Simulation summary

- C8H2Cl4O4 (C2/m), at 4.5 gigapascals: DFT-r2SCAN (remark: doubtful) m_e* 1.99 m0
- CoIn2 (P4/mmm): DFT-r2SCAN Fermi-level DOS projected onto Co 3d orbitals (per eV per Co atom) 1.67, Fermi-level DOS projected onto In 5s orbitals (per eV per In atom) 0.029, Fermi-level DOS projected onto In 5p orbitals (per eV per In atom) 0.34
- C11H7NO6 (P-1): r²SCAN+rVV10 shifted to the HSE06 gap static refractive index n(0) 1.86, ε_∞ 3.48, RI at 589 nm 1.98, long-wavelength birefringence 0.576, double refraction for 589 nm light 0.744, constringence 7.9
- C7H13CoN12 (P-1): r²SCAN+rVV10 mean Bader basin volume V_Bader of Co 7.7 Å³, mean Bader basin volume V_Bader of C 9.9 Å³, mean Bader basin volume V_Bader of N 13.2 Å³, mean Bader basin volume V_Bader of H 5.1 Å³
- cubic ScF3, substitutional Al on the Sc site (Al_Sc): r²SCAN with HSE06 band edges zero-phonon line for electron capture in charge state +1 6.65 eV, reorganization energy for electron capture by the q = +1 defect 2.79 eV, average phonon energy ⟨ħω⟩ for electron trapping at a defect of charge +1 55 meV, lower bound on the electron–phonon coupling strength (Huang–Rhys S) for electron capture at defect charge +1 50.6, classical NMP barrier (e⁻ capture, initial charge state +1) 1.33 eV, E_em (radiative e⁻ capture, initial charge +1) 3.86 eV
- InAlNSb (P3m1): DFT-PBEsol density of states within about 0.2 eV of the Fermi energy 0.298 states/eV per atom
- BaPr2CuO5 (P4/mbm), at 300 K: DFT-r2SCAN 100 × F_cubic/F_harmonic at classical thermal displacements 15, percentage share of four-phonon interactions in the scattering of heat-conducting phonons 9, tunnelling contribution as a percentage of thermal conductivity 13
- Hf3NbAl8 (R3m), neutral antisite Nb on the Al sublattice (Nb_Al) (site 2 of 4), 48-atom supercell: DFT-r2SCAN density of states within about 0.4 eV of the Fermi energy 0.388 states/eV per atom
- α-Ge3N4: DFT-r2SCAN computed minimum direct energy gap 2.82 eV
- TiTaVO6 (P42nm): r²SCAN+U root-mean-square displacement of titanium along the c axis at 298 K 0.071 Å, rms vibrational amplitude of titanium in a direction perpendicular to c at 298 K 0.084 Å, root-mean-square displacement of tantalum along the c axis at 298 K 0.064 Å, rms vibrational amplitude of tantalum in a direction perpendicular to c at 298 K 0.073 Å, root-mean-square displacement of vanadium along the c axis at 298 K 0.055 Å, rms vibrational amplitude of vanadium in a direction perpendicular to c at 298 K 0.063 Å
- La2MgIr3Sb4 (P-4m2): DFT-r2SCAN imaginary part of the interband dielectric function at 3 eV 12, imaginary part of the interband dielectric function at 5 eV 8.2
- ZB InP, vacancy–S complex (V_In–S_P): DFT-HSE06 (remark: S_P–v_In(+1) can rearrange into a lower defect; S_P–v_In can rearrange into a lower defect; shallow levels aren't counted) highest stable charge state 1 e
- HgCdTe2 (R3m): DFT-HSE06 computed electronic band gap 0.59 eV
- CrN2 (0001) surface (P63/mmc), N-terminated, with Cr beneath, from the bulk band edges: DFT-HSE06 surface EA 6.45 eV
- rutile TiO2 (P42/mnm), substitutional Al on the Ti site (Al_Ti): DD-RSH-CAM zero-phonon line for electron capture in charge state 0 3.07 eV, reorganization energy for electron capture by the q = 0 defect 1.57 eV, average phonon energy ⟨ħω⟩ for electron trapping at a defect of charge 0 60 meV, lower bound on the electron–phonon coupling strength (Huang–Rhys S) for electron capture at defect charge 0 26.1, classical NMP barrier (e⁻ capture, initial charge state 0) 0.36 eV, E_em (radiative e⁻ capture, initial charge 0) 1.50 eV
- Mg3HgS3Se (Cm): PET-MAD-S 1.6 (machine-learned potential) (remark: without LO-TO splitting) highest Γ-point phonon frequency 343 cm⁻¹